First-principles data

* Tl2S5 (P212121): r²SCAN+rVV10 and r²SCAN frequency ω of the strongest infrared-active mode 469 cm^-1, intensity of the strongest IR band 102 km/mol, total infrared intensity 896 km/mol, maximum polar LO phonon wavenumber 491 cm^-1
* BiMg<sub>2</sub>O<sub>2</sub>(PO<sub>4</sub>) (Pnma, #62): r2SCAN meta-GGA frequency ω of the strongest infrared-active mode 964 cm^-1, intensity of the strongest IR band 915 km/mol, total infrared intensity 6715 km/mol, maximum polar LO phonon wavenumber 1148 cm^-1
* MnAu<sub>2</sub>F<sub>8</sub> (P2<sub>1</sub>/c, #14): r²SCAN+U and HSE06 frequency ω of the strongest infrared-active mode 555 cm^-1, intensity of the strongest IR band 833 km/mol, total infrared intensity 2136 km/mol, maximum polar LO phonon wavenumber 638 cm^-1
* Ca<sub>3</sub>P<sub>6</sub>O<sub>6</sub>N<sub>8</sub> (P-3, #147): r2SCAN meta-GGA frequency ω of the strongest infrared-active mode 906 cm^-1, intensity of the strongest IR band 6871 km/mol, total infrared intensity 23762 km/mol, maximum polar LO phonon wavenumber 1281 cm^-1
* Ba2MgSi2O7 (C2/c): r2SCAN meta-GGA frequency ω of the strongest infrared-active mode 917 cm^-1, intensity of the strongest IR band 1267 km/mol, total infrared intensity 7138 km/mol, maximum polar LO phonon wavenumber 1054 cm^-1
* Dy(SeO<sub>3</sub>)Cl (Pnma, #62): r2SCAN meta-GGA frequency ω of the strongest infrared-active mode 653 cm^-1, intensity of the strongest IR band 1018 km/mol, total infrared intensity 3527 km/mol, maximum polar LO phonon wavenumber 909 cm^-1
* CaC<sub>2</sub>-III: r2SCAN meta-GGA frequency ω of the strongest infrared-active mode 252 cm^-1, intensity of the strongest IR band 354 km/mol, total infrared intensity 1016 km/mol, maximum polar LO phonon wavenumber 417 cm^-1
* ilmenite-type MgGeO3 (R-3): r2SCAN meta-GGA frequency ω of the strongest infrared-active mode 511 cm^-1, intensity of the strongest IR band 1123 km/mol, total infrared intensity 3370 km/mol, maximum polar LO phonon wavenumber 758 cm^-1
* Na<sub>5</sub>MnO<sub>4</sub> (Pmn2<sub>1</sub>, #31): r²SCAN+U and HSE06 frequency ω of the strongest infrared-active mode 516 cm^-1, intensity of the strongest IR band 869 km/mol, total infrared intensity 3709 km/mol, maximum polar LO phonon wavenumber 634 cm^-1
* Mg<sub>5</sub>(BO<sub>3</sub>)<sub>3</sub>F (Pnma, #62): r2SCAN meta-GGA frequency ω of the strongest infrared-active mode 1217 cm^-1, intensity of the strongest IR band 1223 km/mol, total infrared intensity 11826 km/mol, maximum polar LO phonon wavenumber 1423 cm^-1
* Ca<sub>2</sub>CuO<sub>2</sub>F<sub>2</sub> (I4/mmm, #139): PBEsol+U frequency ω of the strongest infrared-active mode 602 cm^-1, intensity of the strongest IR band 1340 km/mol, total infrared intensity 3409 km/mol, maximum polar LO phonon wavenumber 659 cm^-1
* Na<sub>3</sub>NpO<sub>4</sub> (Fmmm, #69): r²SCAN and HSE06 frequency ω of the strongest infrared-active mode 587 cm^-1, intensity of the strongest IR band 1150 km/mol, total infrared intensity 4831 km/mol, maximum polar LO phonon wavenumber 733 cm^-1
* Cs2PO3F (Pnma): r2SCAN meta-GGA frequency ω of the strongest infrared-active mode 1152 cm^-1, intensity of the strongest IR band 789 km/mol, total infrared intensity 2611 km/mol, maximum polar LO phonon wavenumber 1200 cm^-1
* La2SeSF2 (P4mm): r2SCAN meta-GGA frequency ω of the strongest infrared-active mode 184 cm^-1, intensity of the strongest IR band 881 km/mol, total infrared intensity 2602 km/mol, maximum polar LO phonon wavenumber 387 cm^-1
* YNbPt<sub>2</sub>Sn<sub>2</sub> (Pmn2<sub>1</sub>, #31): r2SCAN meta-GGA frequency ω of the strongest infrared-active mode 167 cm^-1, intensity of the strongest IR band 147 km/mol, total infrared intensity 914 km/mol, maximum polar LO phonon wavenumber 235 cm^-1
* YInGeS<sub>4</sub> (P2<sub>1</sub>, #4): r²SCAN+rVV10 and r²SCAN frequency ω of the strongest infrared-active mode 236 cm^-1, intensity of the strongest IR band 403 km/mol, total infrared intensity 2609 km/mol, maximum polar LO phonon wavenumber 425 cm^-1
* Na<sub>2</sub>Mo<sub>3</sub>Te<sub>3</sub>O<sub>16</sub> (C2, #5): r2SCAN meta-GGA frequency ω of the strongest infrared-active mode 704 cm^-1, intensity of the strongest IR band 3224 km/mol, total infrared intensity 21351 km/mol, maximum polar LO phonon wavenumber 956 cm^-1
* Ba<sub>2</sub>Sr(BO<sub>3</sub>)<sub>2</sub> (C2/m, #12): r2SCAN meta-GGA frequency ω of the strongest infrared-active mode 1226 cm^-1, intensity of the strongest IR band 2618 km/mol, total infrared intensity 7880 km/mol, maximum polar LO phonon wavenumber 1328 cm^-1
* Na(N<sub>2</sub>H<sub>4</sub>)<sub>2</sub>(BH<sub>4</sub>) (Cc, #9): r2SCAN meta-GGA frequency ω of the strongest infrared-active mode 2383 cm^-1, intensity of the strongest IR band 338 km/mol, total infrared intensity 4057 km/mol, maximum polar LO phonon wavenumber 3501 cm^-1
* Ba(VO)<sub>2</sub>(PO<sub>4</sub>)<sub>2</sub> (P2<sub>1</sub>/c, #14): r²SCAN+U and HSE06 frequency ω of the strongest infrared-active mode 985 cm^-1, intensity of the strongest IR band 1371 km/mol, total infrared intensity 12376 km/mol, maximum polar LO phonon wavenumber 1201 cm^-1
* K<sub>3</sub>NaSi<sub>4</sub> (P2<sub>1</sub>/c, #14): r2SCAN meta-GGA frequency ω of the strongest infrared-active mode 187 cm^-1, intensity of the strongest IR band 197 km/mol, total infrared intensity 1030 km/mol, maximum polar LO phonon wavenumber 497 cm^-1
* Ba<sub>2</sub>PO<sub>3</sub>N (Pnma, #62): r2SCAN meta-GGA frequency ω of the strongest infrared-active mode 891 cm^-1, intensity of the strongest IR band 955 km/mol, total infrared intensity 5230 km/mol, maximum polar LO phonon wavenumber 1110 cm^-1
* TlIn3S5 (C2/m): r2SCAN meta-GGA frequency ω of the strongest infrared-active mode 170 cm^-1, intensity of the strongest IR band 1113 km/mol, total infrared intensity 4022 km/mol, maximum polar LO phonon wavenumber 347 cm^-1
* LaCuO3 (R-3c): PBEsol+U frequency ω of the strongest infrared-active mode 569 cm^-1, intensity of the strongest IR band 1514 km/mol, total infrared intensity 4838 km/mol, maximum polar LO phonon wavenumber 589 cm^-1